Q: What does r2SCAN give for Mg2Ta2O5 in P-1?
A: The density ρ is 7.97 g/cc, the decomposition energy ΔEd (compound minus competing phases) is 93 meV atom⁻¹ and the cohesive energy is 6.46 eV per atom.

Task: estimate the r2SCAN+rVV10 result for melt-quenched amorphous Sb-Ge-Te-Se (26 at.% Ge, 24 at.% Te and 21 at.% Se, balance Sb) (remark: a learned potential made the glass).
Answer: density ρ 5.481 g/cc, elastic modulus (E) 26.707 GPa, average CN 2.883, average nearest-neighbor bond length 2.686 Å and formation energy per atom (E_form) -0.012 eV per atom

Task: estimate the r2SCAN+rVV10 result for melt-quenched amorphous GeTe9 (remark: a learned potential made the glass).
Answer: density ρ 5.575 g/cc, elastic modulus (E) 18.305 GPa, average CN 2.427, average nearest-neighbor bond length 2.786 Å and formation energy per atom (E_form) 0.107 eV per atom

Task: estimate the r2SCAN+rVV10 result for amorphous Al72Ti15Te13 oxide (remark: a learned potential made the glass).
Answer: density ρ 3.71 g/cc

Q: What does r2SCAN give for cubic Ca2MnH6 in No. 225?
A: The density ρ is 2.65 g/cc.

Q: What does r2SCAN give for monoclinic NpNbO4 in No. 15?
A: The density ρ is 8.19 g/cc, the decomposition energy ΔEd (compound minus competing phases) is -34 meV atom⁻¹ and the cohesive energy is 6.97 eV per atom.

Q: What does r2SCAN give for rhombohedral LaRhPt2 in No. 166?
A: The density ρ is 13.91 g/cc, the decomposition energy ΔEd (compound minus competing phases) is 16 meV atom⁻¹, the cohesive energy is 6.07 eV per atom and the total DOS at the Fermi energy is 0.66 per eV per atom.

Task: estimate the r2SCAN+rVV10 result for amorphous Ta61Al19Nb12Si8 oxide (remark: a learned potential made the glass).
Answer: density ρ 6.108 g/cc, elastic modulus (E) 83.717 GPa, mean number of nearest neighbours around a cation 5.192, average nearest-neighbor bond length 1.903 Å and formation energy per atom (E_form) -3.009 eV per atom

Task: estimate the r2SCAN result for triclinic Cs6TlGaSb4 in No. 2.
Answer: density ρ 4.24 g/cc, decomposition energy ΔEd (compound minus competing phases) 27 meV atom⁻¹ and cohesive energy 2.13 eV per atom

Task: estimate the r2SCAN result for orthorhombic Ti4Ru3Cu in No. 69.
Answer: density ρ 8.023 g/cc, mean distance to the closest neighbouring atom 2.652 Å, lattice parameter along the a axis 6.140 Å, unit cell dimension b 8.672 Å and cell parameter along the c axis 17.36 Å

Q: What does r2SCAN+rVV10 give for amorphous Ge10S74Te11Se5 (remark: a learned potential made the glass)?
A: The density ρ is 2.886 g/cc, the elastic modulus (E) is 12.957 GPa, the average CN is 2.223, the average nearest-neighbor bond length is 2.225 Å and the formation energy per atom (E_form) is -0.001 eV per atom.

Q: What does r2SCAN give for monoclinic Be2Ge2AsP3 in No. 5?
A: The density ρ is 3.81 g/cc, the decomposition energy ΔEd (compound minus competing phases) is 4 meV atom⁻¹ and the cohesive energy is 3.86 eV per atom.

Q: What does r2SCAN+rVV10 give for amorphous Ge27Sb22Te51 (remark: a learned potential made the glass)?
A: The density ρ is 5.696 g/cc, the elastic modulus (E) is 25.104 GPa, the average CN is 2.900, the average nearest-neighbor bond length is 2.792 Å and the formation energy per atom (E_form) is 0.048 eV per atom.

Q: What does r2SCAN give for orthorhombic Ca3NbN3 in No. 63?
A: The density ρ is 3.547 g/cc, the mean distance to the closest neighbouring atom is 2.162 Å, the lattice parameter along the a axis is 8.763 Å, the unit cell dimension b is 10.64 Å, the cell parameter along the c axis is 5.127 Å and the ⟨dNN⟩ (Nb site, 3-fold coordination) is 1.944 Å.

Task: estimate the r2SCAN result for half-Heusler ScPdSb in No. 216.
Answer: density ρ 7.11 g/cc, decomposition energy ΔEd (compound minus competing phases) -202 meV atom⁻¹ and cohesive energy 4.70 eV per atom

Q: What does r2SCAN+rVV10 give for melt-quenched amorphous Si29.9Al10O30.6N29.4 (remark: a learned potential made the glass)?
A: The density ρ is 2.842 g/cc, the elastic modulus (E) is 169.298 GPa, the mean number of nearest neighbours around a cation is 4.046, the average nearest-neighbor bond length is 1.727 Å and the formation energy per atom (E_form) is -2.004 eV per atom.